{"compound": "TcMnAl2", "space_group": "Fm-3m", "method": "PBE", "largest atomic moment [μB]": 2.88, "magnetisation [T]": 0.00, "size of the spin polarisation at Fermi level [%]": 0.0, "lead of parallel spins over the best other order [meV per magnetic atom]": -20}
{"compound": "chalcopyrite AgInSe2", "space_group": "I-42d", "method": "r²SCAN", "density [g/cm³]": 5.62, "energy above competing phases [meV/atom]": -43, "lab value": "density 5.81 g/cm³ (chalcopyrite, X-ray)"}
{"compound": "F3HgTl", "space_group": "Pnma", "system": "spin polarisation off", "method": "r²SCAN+rVV10", "density [g/cm³]": 9.26, "cohesive energy [eV/atom]": 2.90}
{"compound": "AuInSb2(11-20)", "space_group": "R3m", "system": "6.8 Å thick film", "method": "PBE", "surface ionization energy [eV]": 4.23}
{"compound": "hafnium tungstate", "space_group": "C2/m", "method": "HSE06", "calculated least direct gap [eV]": 4.76, "density [g/cm³]": 5.98, "energy above competing phases [meV/atom]": 7}
{"compound": "sodium monouranate", "space_group": "Cmmm", "method": "r²SCAN", "magnetic moment [μB/atom]": 0.00}
{"compound": "ZnAl2O4 spinel", "space_group": "Fd-3m", "method": "PBEsol", "lowest optical phonon at the zone centre (negative if imaginary) [cm⁻¹]": 188.6, "mean lattice thermal conductivity at 300 K [W/(m K)]": 29.07, "mean lattice thermal conductivity at 300 K with a single isotope of each element [W/(m K)]": 29.89, "lab value": "thermal conductivity 27.3 W/(m K) (ceramic, 97.0% dense, xenon flash)"}
{"compound": "PbThI6", "space_group": "P-31c", "method": "r²SCAN+rVV10", "density [g/cm³]": 5.62, "energy above competing phases [meV/atom]": 39, "cohesive energy [eV/atom]": 3.38}
{"compound": "Au5Ba", "space_group": "P6/mmm", "method": "r²SCAN", "density [g/cm³]": 13.96, "energy above competing phases [meV/atom]": -39, "cohesive energy [eV/atom]": 3.68, "states at Fermi level [per eV per atom]": 0.48}
{"compound": "BaSiB2O6", "space_group": "P1", "method": "r²SCAN", "calculated band gap [eV]": 6.50}
{"compound": "CdLi2Pb(331)", "space_group": "F-43m", "method": "r²SCAN", "surface energy [J/m2]": 0.49}
{"compound": "gadolinium oxyselenide", "space_group": "P-3m1", "method": "r²SCAN", "density [g/cm³]": 7.83, "energy above competing phases [meV/atom]": -105, "cohesive energy [eV/atom]": 6.59}
{"compound": "scheelite-type calcium selenate", "method": "optB86b-vdW", "volume [Å³/atom]": 12.5}
{"compound": "zincblende zinc(II) selenide", "space_group": "F-43m", "system": "(001) biaxial strain, ε = +0.75%", "method": "mBJ", "calculated smallest direct gap [eV]": 2.805, "lab value": "unstrained ZnSe (F-43m): band gap 2.7 eV (bulk)"}
{"compound": "CNb2Sn MAX phase", "method": "MACE-MPA-0 (machine-learned potential)", "volume [Å³/atom]": 16.1}
{"compound": "HgPO3Br", "space_group": "P21", "method": "r²SCAN+rVV10", "volume [Å³/atom]": 17.9}